Within r2SCAN, MnTh2N3 in Immm is found to have a magnetic moment of 0.00 μB/formula unit.
Within HSE06+D3(BJ), rhombohedral GdFClI in R3m (remark: another spin order may be lower) is found to have a magnetic moment of 7.0 μB/formula unit.
Within r2SCAN, triclinic Na3IrB in P1 (remark: the magnetic order is undecided) is found to have a magnetic moment of 0.04 μB/formula unit.
Within r2SCAN+rVV10, HfZrS6 in Pm is found to have a magnetic moment of 0.00 μB/formula unit.
Within vdW-DF-cx, orthorhombic rubidium tetrachlorocuprate (Rb2CuCl4) in Cmce is found to have a magnetic moment of 0.94 μB/formula unit.
GdAl2 in Fd-3m was studied in vdW-DF3-opt2, where its magnetic moment equals 7.36 μB/formula unit.
Within r2SCAN, hexagonal CsYS2 in P63/mmc is found to have a magnetic moment of 0.00 μB/formula unit.
Within r2SCAN, CrFe5Ir6 in Immm is found to have a magnetic moment of 0.00 μB/formula unit.